compound; symmetry; functional; result
Na₃ZnSn(PO₄)₃; Cc, #9; HSE06; "volume of the unit cell 1014 Å³; number of formula units Z 4; volume per atom 12.68 Å³"
Cd₂B₅O₉I·H₂O; P1, #1; r2SCAN; volume of the unit cell (Z = 1) 212.2 Å³
chalcopyrite ZnSnAs₂; I4̄2d, #122; PBE+D3(BJ); volume of the unit cell (16 atoms) 409.0 Å³
Cu₂W₄O₁₃ (copper tungsten oxide); P1̄, #2; r2SCAN; volume of the unit cell (Z = 1) 278.2 Å³
Y₂RhZn intermetallic; P4/mmm, #123; WC; "volume of the unit cell 81.93 Å³; number of atoms in the cell 4"
ZrGe₂SiO₈; C2/m, #12; r2SCAN; "volume of the unit cell 232.9 Å³; number of formula units Z 2"
MgLaYAl intermetallic; F4̄3m, #216; r2SCAN; "volume of the unit cell 432.4 Å³; number of formula units Z 4"
IrPt₂TiSi₄ (iridium platinum titanium silicide); Pm, #6; MACE-MPA-0 (machine-learned potential); "volume of the unit cell (Z = 1) 120.4 Å³; volume per atom 15.06 Å³"
IrRhIn₂ intermetallic; Pmmm, #47; SOGGA; volume of the unit cell (4 atoms) 64.91 Å³
Zn₃Si₂P₂Se₄; I4̄2d, #122; r2SCAN; "volume of the unit cell (Z = 4) 946.4 Å³; volume per atom 21.51 Å³"
Tl₃TeBr; C2/m, #12; rVV10; "volume of the unit cell 738.8 Å³; number of atoms in the cell 20; volume per atom 36.94 Å³"
Ga₂TeSe₄; I4/m, #87; CAM-B3LYP; volume of the unit cell (14 atoms) 403.6 Å³